First-principles data

## tetragonal hafnium molybdenum niobium nitride (Hf2MoNb2N5) in I4mm
DFT (PBE) results
volume of the unit cell (Z = 2): 221.6 Å³
volume per atom: 11.08 Å³

## orthorhombic barium copper antimonide (Ba2CuSb3) in Fmmm
r²SCAN+rVV10 results
cell volume V (Z = 8): 1568 Å³

## tetragonal Sr4IrAu intermetallic in P4/mmm
PET-OMat-S (machine-learned potential) results
unit-cell volume: 208.2 Å³
number of atoms in the cell: 6

## cubic bismuth zirconium oxide (Bi12ZrO20) in I23
MACE-MPA-0 (machine-learned potential) results
unit cell volume (66 atoms): 1120 Å³

## tetragonal sodium bismuth telluride (NaBiTe2) in I4_1/amd
AM05 results
unit cell volume: 517.9 Å³
number of formula units Z: 4

## SiC in I-4
DFT (PBEsol) results
unit cell volume (Z = 10): 214.3 Å³

## cubic Cu4I3Cl in P-43m
SevenNet-0 (machine-learned potential) results
unit cell volume: 206.7 Å³
number of formula units Z: 1

## orthorhombic Al2BP3 in Imm2
DFT (r2SCAN) results
unit cell volume: 207.4 Å³
number of formula units Z: 2

## C19H17Cl2PPd in P-1
r²SCAN+rVV10 results
volume of the conventional unit cell (80 atoms): 876.8 Å³
volume per atom: 10.96 Å³

## orthorhombic ScCoAl intermetallic in Amm2
DFT (r2SCAN) results
conventional cell volume (Z = 8): 373.2 Å³

## hexagonal titanium indium aluminum phosphide (Ti4InAlP2) in P-6m2
DFT (PBE) results
conventional cell volume: 140.8 Å³
number of formula units Z: 1

## Ba2SbH in I-42d
DFT (PBE) results
cell volume (16 atoms): 547.8 Å³